With r2SCAN+rVV10, we obtain for α-GeTe [R3m] a density of 6.12 g/cm³, an energy relative to the most stable decomposition products of 24 meV per atom and a cohesive energy of 3.33 eV atom⁻¹. Experiment gives it a density of 6.14 g/cm³ and a cohesive energy of 589 kJ/mol (heats of formation).
Calculations on RbNa2Ag3Sb2 [R-3m] with r2SCAN + spin-orbit coupling yield a valence-band spin splitting of 0.00 meV, a VB spin-splitting coefficient α of 0.00 eV Å, a conduction-band spin splitting of 0.00 meV and a coefficient α of the linear-in-k spin splitting in the conduction band of 0.00 eV Å.
With r2SCAN+U, we obtain for Sr3LaCo2O8 [Cm] a ⟨V_Bader⟩(Sr) of 15.8 Å^3, a ⟨V_Bader⟩(La) of 18.0 Å^3, a ⟨V_Bader⟩(Co) of 7.0 Å^3 and a ⟨V_Bader⟩(O) of 12.8 Å^3.
With PBEsol, we obtain for the point defect Rh_Nb in fergusonite YNbO4 [C2/c] (site fraction 1/4) a net spin magnetization integrated over the cell of 2 Bohr magnetons and a maximum local spin moment of 0.860 Bohr magnetons.
With optB86b-vdW, we obtain for Mg2YAg [F-43m] a lowest zone-center optical phonon frequency (negative if imaginary) of 104.4 1/cm.
Calculations on NaGaBr4 [Pnma] with r2SCAN+rVV10 shifted to the HSE06 gap yield a direct-transition absorption onset at α = 1 × 10⁴ cm⁻¹ of 4.82 eV, a calculated absorption onset relative to the band gap of 0.05 eV, a direct-transition absorption onset at α = 10 × 10⁴ cm⁻¹ of 5.28 eV, an optical absorption coefficient for vertical transitions at a wavelength of 589 nm of 0.00 per μm and a maximum theoretical PV efficiency for a 0.5-micrometer-thick absorber (direct absorption only) of 0.0 %.
Calculations on TaZnGa2 [I-4m2] with r2SCAN yield a free-carrier plasma frequency of 4.79 eV, a square root of the mean-square Fermi velocity of 7.23 ×10⁵ m/s, a λ × ρ_0 of 15.9 ×10⁻¹⁶ Ω m², an ω_p,min of 4.77 eV, a ħω_p (max) of 4.83 eV and an electrical resistivity times electron mean free path (ρ·λ) for transport along the best axis of 15.6 ×10⁻¹⁶ Ω m².
With r2SCAN, we obtain for Ta4Si2C3 [P-3m1] a bulk modulus of 247 GPa.